FrAu3Se2 (space group P-3m1) by r2SCAN+rVV10 shifted to the HSE06 gap -> direct absorption edge (α = 1 μm⁻¹) 2.78 eV, calculated absorption onset energy minus bandgap 0.22 eV, direct absorption edge (α = 10 μm⁻¹) 3.18 eV, direct contribution to the absorption coefficient at 589 nm 0.00 per μm, ideal solar cell efficiency η (thickness L = 0.5 μm, direct absorption) 6.6 %
HgCd7Te8(100) surface (space group F-43m, No. 216), terminated by half a plane of Cd over 4 Te, from the bulk band edges by HSE06 -> surface IP 5.45 eV
tetragonal HfSiS(001)/cubic indium phosphide (110) interface by r2SCAN+rVV10 -> minimum distance across the interface d_min 3.28 Å, interface dipole Δ 0.0402 eV
ZnAlON (space group Pmc21) by r2SCAN -> B_0 162 GPa